r2SCAN meta-GGA gives monoclinic Ba5Pd2Au5 (C2/m) a mean ε2 of the transitions between bands from 800 to 2500 nm of 22.3, a mean absorption of a small sphere in water from 700 to 1350 nm of 9.9 μm² per μm³ and a mean absorption of a small sphere in water from 400 to 700 nm of 25.0 μm² per μm³.